With r2SCAN, we obtain for Mg$_{2}$Pt$_{5}$Sn (space group Pbam) an unscreened Drude plasma energy of 2.75 eV, an unscreened plasma energy (minimum over polarisation directions) of 2.69 eV, a plasmonic figure of merit −ε′/ε″ at 633 nm of 0.39, a solar-weighted absorptance of an optically thick sample of 35 %, a T$_{lum}$ (film thickness 10 nm) of 16 % and a hyperbolic bandwidth of 0.00 eV.
Calculations on NaYB$_{12}$ (space group Fm$\bar{3}$m) with r2SCAN yield an unscreened Drude plasma energy of 1.58 eV, a lowest-energy plasmon of 0.51 eV, an interband absorption edge of 2.19 eV, an optical transparency window width ΔE above the plasmon of 1.68 eV, a solar-weighted absorptance of an optically thick sample of 72 % and a T$_{lum}$ (film thickness 10 nm) of 58 %.
With r2SCAN, we obtain for NaTlN (space group C2/m) an unscreened Drude plasma energy of 4.05 eV, an unscreened plasma energy (minimum over polarisation directions) of 2.44 eV, a lowest-energy plasmon of 7.61 eV, a plasmonic figure of merit −ε′/ε″ at 633 nm of 0.75 and a solar-weighted absorptance of an optically thick sample of 37 %.
With r2SCAN, we obtain for TbCd (space group Pm$\bar{3}$m) an unscreened Drude plasma energy of 4.06 eV, a lowest-energy plasmon of 12.35 eV, a solar-weighted absorptance of an optically thick sample of 48 %, a T$_{lum}$ (film thickness 10 nm) of 29 % and an average interband ε₂ between 800 and 2500 nm of 17.
With r2SCAN, we obtain for CaAg$_{2}$Ga$_{5}$ (space group Immm) an unscreened Drude plasma energy of 5.22 eV, an unscreened plasma energy (minimum over polarisation directions) of 4.80 eV, a lowest-energy plasmon of 12.30 eV, a plasmonic figure of merit −ε′/ε″ at 633 nm of 0.51, a solar-weighted absorptance of an optically thick sample of 30 % and a T$_{lum}$ (film thickness 10 nm) of 14 %.
With r2SCAN, we obtain for TiRuRh$_{6}$ (space group P4/mmm) an unscreened Drude plasma energy of 5.65 eV, a lowest-energy plasmon of 9.43 eV, a plasmonic figure of merit −ε′/ε″ at 633 nm of 0.39, a solar-weighted absorptance of an optically thick sample of 25 %, a T$_{lum}$ (film thickness 10 nm) of 8 % and a hyperbolic bandwidth of 0.00 eV.
Calculations on Au$_{3}$Zn$_{2}$ (space group Fdd2) with r2SCAN yield an unscreened Drude plasma energy of 6.45 eV, an unscreened plasma energy (minimum over polarisation directions) of 6.14 eV, a plasmonic figure of merit −ε′/ε″ at 633 nm of 0.56, a solar-weighted absorptance of an optically thick sample of 28 %, a T$_{lum}$ (film thickness 10 nm) of 18 % and a hyperbolic bandwidth of 0.00 eV.
Calculations on Zr$_{2}$Ni$_{4}$InAl (space group P$\bar{3}$m1) with r2SCAN yield an unscreened Drude plasma energy of 4.34 eV, an unscreened plasma energy (minimum over polarisation directions) of 3.85 eV, a lowest-energy plasmon of 14.22 eV, a solar-weighted absorptance of an optically thick sample of 48 %, a T$_{lum}$ (film thickness 10 nm) of 27 % and a hyperbolic bandwidth of 0.00 eV.
Calculations on YAu$_{4}$Ge$_{2}$ (space group Cmmm) with r2SCAN yield an unscreened Drude plasma energy of 5.85 eV, an unscreened plasma energy (minimum over polarisation directions) of 5.59 eV, a lowest-energy plasmon of 12.99 eV, a plasmonic figure of merit −ε′/ε″ at 633 nm of 0.26, a solar-weighted absorptance of an optically thick sample of 37 % and a T$_{lum}$ (film thickness 10 nm) of 28 %.
Calculations on TiVMo$_{4}$ (space group P4/mmm) with r2SCAN yield an unscreened Drude plasma energy of 6.51 eV, an unscreened plasma energy (minimum over polarisation directions) of 5.29 eV, a lowest-energy plasmon of 11.16 eV, a plasmonic figure of merit −ε′/ε″ at 633 nm of 0.03, a solar-weighted absorptance of an optically thick sample of 34 % and a T$_{lum}$ (film thickness 10 nm) of 14 %.
Calculations on BaPtCd$_{2}$ (space group Cmcm) with r2SCAN yield an unscreened Drude plasma energy of 3.92 eV, an unscreened plasma energy (minimum over polarisation directions) of 2.98 eV, a lowest-energy plasmon of 8.44 eV, a plasmonic figure of merit −ε′/ε″ at 633 nm of 0.17, a solar-weighted absorptance of an optically thick sample of 43 % and a T$_{lum}$ (film thickness 10 nm) of 32 %.
With r2SCAN+rVV10, we obtain for BaIrBi2 (space group Cmcm) an unscreened Drude plasma energy of 3.12 eV, an unscreened plasma energy (minimum over polarisation directions) of 2.02 eV, a lowest-energy plasmon of 11.61 eV, a solar-weighted absorptance of an optically thick sample of 49 %, a T$_{lum}$ (film thickness 10 nm) of 31 % and a hyperbolic bandwidth of 0.00 eV.
With r2SCAN, we obtain for Y$_{8}$Si$_{3}$PS$_{4}$ (space group R$\bar{3}$m) an unscreened Drude plasma energy of 2.91 eV, an unscreened plasma energy (minimum over polarisation directions) of 2.82 eV, a lowest-energy plasmon of 16.50 eV, a solar-weighted absorptance of an optically thick sample of 63 %, a T$_{lum}$ (film thickness 10 nm) of 44 % and a hyperbolic bandwidth of 0.00 eV.
Calculations on Sc$_{3}$Mg$_{5}$ (space group Im$\bar{3}$m) with r2SCAN yield an unscreened Drude plasma energy of 2.95 eV, a lowest-energy plasmon of 11.77 eV, a plasmonic figure of merit −ε′/ε″ at 633 nm of 0.59, a solar-weighted absorptance of an optically thick sample of 38 %, a T$_{lum}$ (film thickness 10 nm) of 35 % and an average interband ε₂ between 800 and 2500 nm of 42.
With r2SCAN, we obtain for SrCaZn$_{2}$Si$_{2}$ (space group P$\bar{3}$m1) an unscreened Drude plasma energy of 1.60 eV, an unscreened plasma energy (minimum over polarisation directions) of 0.93 eV, a lowest-energy plasmon of 12.88 eV, a solar-weighted absorptance of an optically thick sample of 53 %, a T$_{lum}$ (film thickness 10 nm) of 21 % and a hyperbolic bandwidth of 0.00 eV.
With r2SCAN, we obtain for LaRh$_{2}$Cu$_{2}$B (space group Cmm2) an unscreened Drude plasma energy of 3.73 eV, an unscreened plasma energy (minimum over polarisation directions) of 2.46 eV, a lowest-energy plasmon of 11.81 eV, a plasmonic figure of merit −ε′/ε″ at 633 nm of 0.04, a solar-weighted absorptance of an optically thick sample of 41 % and a T$_{lum}$ (film thickness 10 nm) of 24 %.